Computed values

r²SCAN run on rhombohedral cesium thallium yttrium fluoride CsTl2YF6 in R-3, no. 148 finished: distance to the convex hull = 49 meV atom⁻¹, cohesive energy = 4.53 eV atom⁻¹, crystal density = 5.54 g/cm^3, formation energy per atom including spin-orbit coupling = -3.063 eV atom⁻¹